Calculated properties

r2SCAN gives tetragonal intermetallic CaTiPd2 in #123 an E_above_hull of 21 meV per atom, a cohesive energy per atom of 4.33 eV atom⁻¹, a DOS at the Fermi level of 0.72 per eV per atom, an unenhanced Sommerfeld coefficient γ of 6.80 mJ/(mol K²) and a density ρ of 6.70 g/cm3.